DFT results

| Compound | Symmetry | Case | Method | Remark | Result |
|---|---|---|---|---|---|
| Fe2O(NO3)4 | C2/c | - | r2SCAN+U+rVV10 | - | bulk modulus 17 GPa |
| orthorhombic La₄O₄SeS₂ | No. 38 | temperature: 300 K | DFT (r2SCAN) | - | v_median of heat carriers along the axis of largest κ 1.8 km/s; median lifetime of phonons carrying heat along the best-conducting direction 11 ps |
| triclinic Cd₂Mg₄Se₃S₃ | No. 1 | - | PET-OMAD-S (machine-learned potential) | - | formation energy -1.1 eV atom⁻¹ |
| rhombohedral Bi₂MgTe₄ | No. 166 | - | hybrid DFT (HSE06) | - | calculated bandgap energy 1.0 eV |
| Nb2FePtSn2 | I-42d | - | DFT (r2SCAN) | - | elastic shear modulus 72.5 GPa; Young's modulus of elasticity 190 GPa; Poisson ratio (ν) 0.31; ρ 9.87 g cm⁻³; K 171 GPa; universal anisotropic index 0.05 |
| monoclinic K₃Ce₂TmS₆ | No. 12 | - | r2SCAN+rVV10 | 4f levels left out | calculated bandgap energy 0.8 eV |
| RuAsTe | P21 | - | DFT (r2SCAN) | - | calculated minimum direct band gap with spin-orbit coupling 1.12 eV |
| LaScAsTe | R3m | - | DFT-PBEsol | - | C13 52.40 GPa; C33 132.5 GPa; C44 58.70 GPa; free-carrier plasma energy averaged over all directions 2.766 eV; ωp (basal plane) 3.175 eV; c-axis Drude plasma frequency 1.669 eV |
| Na2CN2 | C2/m | - | DFT (r2SCAN) | - | ε(0) 6 |
| gamma'-molybdenum monocarbide | No. 194 | pressure: 8 GPa | DFT-PBEsol | - | V/N 10 Å3/atom |
| rhombohedral CaMgPd₄Sn₂ | No. 166 | - | DFT (r2SCAN) | - | plasma energy 6.17 eV; RMS Fermi velocity 8.57 ×10⁵ m/s; figure of merit ρ0λ 11.4 ×10⁻¹⁶ Ω m²; minimum plasma frequency 5.39 eV; largest principal plasma frequency 6.53 eV; figure of merit ρλ along the optimal transport axis 10.3 ×10⁻¹⁶ Ω m² |
| tetragonal TlMnBr₂F | No. 123 | - | r2SCAN+U+rVV10 shifted to the HSE06 gap | - | no(589 nm) 2.23; real part of the refractive index for E ∥ c at 589 nm 2.13 |